Simulation summary

compound & space group & case & theory & remark & result \\
\hline
monoclinic indium vanadate(110) surface & C2/m & top layer O, then O and In, from the bulk band edges & r2SCAN & - & surface electron affinity 3.73 eV \\
Ni3 Rb2 Te4 & Fmmm & - & HSE06 & - & calculated least direct gap 1.47 eV; calculated band gap with spin-orbit coupling 1.12 eV; calculated least direct gap with spin-orbit coupling 1.44 eV \\
K1 Na1 O3 Ti1 & C2/c & - & r2SCAN & - & electronic permittivity 3.12; ionic permittivity 7.34; refractive index 1.77; birefringence 0.235; reflectance below the gap 0.077; electronic polarisability 8.45 Å³ per formula unit \\
Ga1 K1 Se2 & I-42d & - & LDA & - & formation energy -0.92 eV/atom \\
Cu2CdSnSTe3 & Cm & at 1 GPa & HISS+SOC & - & calculated smallest direct gap 1.091 eV \\
Ca3Al3TaSi2O14 & P321 & - & r2SCAN & - & electrons per atom (filled shells, Al 3p) 0.7; band centre from the valence band top (filled shells, Al 3p) -3.52 eV; electrons per atom (filled shells, Ta 5d) 2.3; band centre from the valence band top (filled shells, Ta 5d) -3.54 eV; electrons per atom (filled shells, Si 3p) 0.9; band centre from the valence band top (filled shells, Si 3p) -3.86 eV \\
C2 O1 S3 Y6 & C2/m & - & r2SCAN & - & field gradient Vzz (C) 0.15 ×10²¹ V/m²; field gradient's asymmetry (C) 0.03; field gradient Vzz (O) 0.07 ×10²¹ V/m²; field gradient's asymmetry (O) 0.51; quadrupole coupling size (O) 0.046 MHz; highest NQR line (O) 0.013 MHz \\
Ge3 S2 Se1 & P2_1/m & - & r2SCAN+rVV10 & - & elastic constant (C44) 30.5 GPa; elastic constant (C55) 16.2 GPa; elastic constant (C66) 29.4 GPa; elastic constant (C15) 0.0 GPa; elastic constant (C25) -2.2 GPa; elastic constant (C35) 2.0 GPa \\
perovskite bismuth indate & Pna2_1 & start: r²SCAN & G0W0@r2SCAN & - & least direct gap by G0W0 from r2SCAN 4.64 eV; excess of the least direct gap over the band gap by G0W0 from r2SCAN 0.13 eV \\
Ga3 Ir1 Sc2 & Fmmm & - & r2SCAN & - & resistivity times mean free path along worst axis 28.2 ×10⁻¹⁶ Ω m² \\
Al2 Ga2 P3 Sb1 & C2 & - & PBEsol & without LO-TO splitting & highest zone-center phonon 430 cm-1 \\
D0a NbPt3(010) surface & - & top layer 2 Pt, then NbPt & r2SCAN & - & work function 5.10 eV \\
C6H5BrN2 & P-1 & under 4 GPa pressure & LDA & doubtful & electron effective mass 1.75 m_e \\
ScMgAl & Imma & - & optB88-vdW & - & volume 20.2 Å³/atom \\
Cd4 S6 Se1 Zn3 & R3m & - & PET-OMat-S+D3(BJ) (machine-learned potential) & - & formation energy -0.70 eV/atom \\
Co1 Na2 S2 & Ibam & - & PET-OMat-S (machine-learned potential) & - & formation energy -0.74 eV/atom \\
GdI2Br & C2/m & - & r2SCAN+rVV10 & - & sizes of spin moments (with spin-orbit coupling, Gd) 6.95 μB \\
Ca3 Na2 Np1 O6 & C2/m & - & r2SCAN & - & energy above hull 0.0 meV/atom; cohesive energy 5.43 eV/atom; density 5.03 g/cm³; formation energy with spin-orbit coupling -2.944 eV/atom \\
Fe1 Mn8 Nb3 & P3m1 & - & r2SCAN & - & largest spin moment within a sphere 3.12 μB \\
Sb1 V5 & Cmmm & - & r2SCAN & - & plasma frequency 3.09 eV; rms Fermi velocity 2.69 ×10⁵ m/s; resistivity times mean free path 14.9 ×10⁻¹⁶ Ω m²; lowest plasma frequency 2.92 eV; highest plasma frequency 3.31 eV; resistivity times mean free path along best axis 13.1 ×10⁻¹⁶ Ω m² \\
ZnSe & R3m & at 300 K & r2SCAN & - & frequency below which heat is carried in 100 nm grains (50%) 67 cm-1; frequency below which heat is carried in 100 nm grains (90%) 126 cm-1 \\
VMo4 & R-3m & - & r2SCAN & - & resistivity times mean free path along worst axis 8.12 ×10⁻¹⁶ Ω m² \\
B2 Cu5 O10 Sn1 & P2_1/c & - & r2SCAN+U & - & magnetisation 0.063 T \\
CaAl2Se4 & I422 & - & r2SCAN & - & formation energy -1.38 eV/atom \\